DFT-r2SCAN predicts that trigonal ScTiO [P3m1] has a surface energy of the lowest termination of the easiest face of 1.20 J/m² and a work function of the lowest termination of the easiest face of 3.23 eV. DFT-r2SCAN gives tetragonal Ca₅Rh₂Hg [I4/mcm] a surface energy of the lowest termination of the easiest face of 0.38 J/m² and a work function of the lowest termination of the easiest face of 2.78 eV.